DFT results

- ScRuIn (P-62m), (10-10)-oriented surface, 4.4 Å thick: PBEsol+DMFT highest long-lived on-site d-electron moment in the paramagnetic (PM) phase 0.087 μ_B, maximum equal-time d-shell moment 1.467 μ_B, m*/m_band 1.088
- cryolite (Na3AlF6), Pb atom occupying an Al lattice site, on 1 of 4 sublattice sites: PBEsol cell spin magnetic moment 1 μ_B, maximum atom-resolved spin moment 0.216 μ_B